DFT results

- La3Ir2Ge4 in C2/m: DFT-r2SCAN number of 5d electrons per lanthanum atom in filled states 2.0, occupied La 5d band center relative to the Fermi level -2.47 eV, number of 4f electrons per lanthanum atom in filled states 0.2, occupied La 4f band center relative to the Fermi level -1.62 eV, number of 5d electrons per iridium atom in filled states 8.1, occupied Ir 5d band center relative to the Fermi level -2.55 eV
- monoclinic Ca₅Ag₂N₂ in C2/m, No. 12: r2SCAN+rVV10 number of 4d electrons per silver atom in filled states 9.9, occupied Ag 4d band center relative to the Fermi level -5.03 eV, number of 2p electrons per nitrogen atom in filled states 4.9, occupied N 2p band center relative to the Fermi level -1.72 eV
- tetragonal AgTeSe₂ in I4/mmm, No. 139: DFT-r2SCAN number of 4d electrons per silver atom in filled states 9.8, occupied Ag 4d band center relative to the Fermi level -4.09 eV, number of 5s electrons per tellurium atom in filled states 1.9, occupied Te 5s band center relative to the Fermi level -11.54 eV, number of 5p electrons per tellurium atom in filled states 3.9, occupied Te 5p band center relative to the Fermi level -3.51 eV
- orthorhombic HfZrNi in Fddd, No. 70: DFT-r2SCAN number of 5d electrons per hafnium atom in filled states 3.1, occupied Hf 5d band center relative to the Fermi level -1.79 eV, number of 4d electrons per zirconium atom in filled states 3.2, occupied Zr 4d band center relative to the Fermi level -1.61 eV, number of 3d electrons per nickel atom in filled states 8.8, occupied Ni 3d band center relative to the Fermi level -2.36 eV
- monoclinic C₁₆H₁₇NO₂S in P2₁, No. 4: r2SCAN+rVV10 number of 2p electrons per nitrogen atom in filled states 3.5, centroid of the occupied N 2p PDOS (E_VBM = 0) -3.42 eV, number of 3p electrons per sulfur atom in filled states 1.5, centroid of the occupied S 3p PDOS (E_VBM = 0) -6.85 eV
- tetragonal WNi₁₅Al₄ in P4/mmm, No. 123: DFT-r2SCAN number of 5d electrons per tungsten atom in filled states 5.0, occupied W 5d band center relative to the Fermi level -4.19 eV, number of 3d electrons per nickel atom in filled states 8.9, occupied Ni 3d band center relative to the Fermi level -2.18 eV, number of 3p electrons per aluminum atom in filled states 2.4, occupied Al 3p band center relative to the Fermi level -4.36 eV
- rhombohedral Pt₃AuB in R-3m, No. 166: DFT-r2SCAN number of 5d electrons per platinum atom in filled states 8.9, occupied Pt 5d band center relative to the Fermi level -3.53 eV, number of 5d electrons per gold atom in filled states 9.7, occupied Au 5d band center relative to the Fermi level -4.08 eV, number of 2p electrons per boron atom in filled states 2.4, occupied B 2p band center relative to the Fermi level -5.59 eV
- SrZnGe in P63/mmc: DFT-r2SCAN number of 3d electrons per zinc atom in filled states 10, occupied Zn 3d band center relative to the Fermi level -7.49 eV, number of 4s electrons per germanium atom in filled states 1.7, occupied Ge 4s band center relative to the Fermi level -8.36 eV, number of 4p electrons per germanium atom in filled states 4.2, occupied Ge 4p band center relative to the Fermi level -2.01 eV
- rhombohedral Nb₂Mn₃Co in R-3m, No. 166: DFT-r2SCAN number of 4d electrons per niobium atom in filled states 4.4, occupied Nb 4d band center relative to the Fermi level -2.16 eV, number of 3d electrons per manganese atom in filled states 5.7, occupied Mn 3d band center relative to the Fermi level -2.52 eV, number of 3d electrons per cobalt atom in filled states 7.8, occupied Co 3d band center relative to the Fermi level -2.48 eV
- orthorhombic KIO₂Cl₂ in Cmcm, No. 63: r2SCAN+rVV10 number of 2p electrons per oxygen atom in filled states 4.9, centroid of the occupied O 2p PDOS (E_VBM = 0) -1.73 eV
- tetragonal Lu₂Cu₂In in P4/mbm, No. 127: DFT-r2SCAN number of 5s electrons per indium atom in filled states 1.1, occupied In 5s band center relative to the Fermi level -5.92 eV, number of 5p electrons per indium atom in filled states 2.5, occupied In 5p band center relative to the Fermi level -2.40 eV
- orthorhombic CaLaCo in Cmcm, No. 63: DFT-r2SCAN number of 5d electrons per lanthanum atom in filled states 2.4, occupied La 5d band center relative to the Fermi level -1.60 eV, number of 4f electrons per lanthanum atom in filled states 0.2, occupied La 4f band center relative to the Fermi level -1.37 eV, number of 3d electrons per cobalt atom in filled states 7.8, occupied Co 3d band center relative to the Fermi level -2.17 eV
- hexagonal Y₃IrAl₃SnGe in P-6, No. 174: DFT-r2SCAN number of 5s electrons per tin atom in filled states 1.2, occupied Sn 5s band center relative to the Fermi level -8.29 eV, number of 5p electrons per tin atom in filled states 3.0, occupied Sn 5p band center relative to the Fermi level -2.97 eV, number of 4s electrons per germanium atom in filled states 1.3, occupied Ge 4s band center relative to the Fermi level -9.20 eV
- TlZnSbCl6 in P312: r2SCAN+rVV10 number of 6s electrons per thallium atom in filled states 2.0, centroid of the occupied Tl 6s PDOS (E_VBM = 0) -3.22 eV, number of 6p electrons per thallium atom in filled states 0.7, number of 3d electrons per zinc atom in filled states 10, centroid of the occupied Zn 3d PDOS (E_VBM = 0) -5.95 eV, number of 5s electrons per antimony atom in filled states 2.0
- trigonal Ba₃Pt₂ScO₉ in P-3m1, No. 164: DFT-r2SCAN number of 2p electrons per oxygen atom in filled states 5.1, occupied O 2p band center relative to the Fermi level -2.87 eV
- Ca3LaRh in C2/m: DFT-r2SCAN number of 5d electrons per lanthanum atom in filled states 2.5, occupied La 5d band center relative to the Fermi level -1.66 eV, number of 4f electrons per lanthanum atom in filled states 0.2, occupied La 4f band center relative to the Fermi level -2.51 eV, number of 4d electrons per rhodium atom in filled states 8.6, occupied Rh 4d band center relative to the Fermi level -2.69 eV